{"formula": "Cd₃ZnS₂Te₂", "sg": "P3m1, no. 156", "xc": "r2SCAN", "cell volume [Å³]": 228.0, "number of formula units Z": 1}
{"formula": "RbKH₂I₄", "sg": "I422, no. 97", "xc": "r2SCAN", "cell volume [Å³]": 586.2, "number of formula units Z": 2}
{"formula": "TiWMn", "sg": "I4mm, no. 107", "xc": "HSE06", "cell volume [Å³]": 83.97, "number of atoms in the cell": 6}
{"formula": "Sn₂SbSe₄", "sg": "Fdd2, no. 43", "xc": "r2SCAN", "cell volume [Å³]": 1603, "number of formula units Z": 8}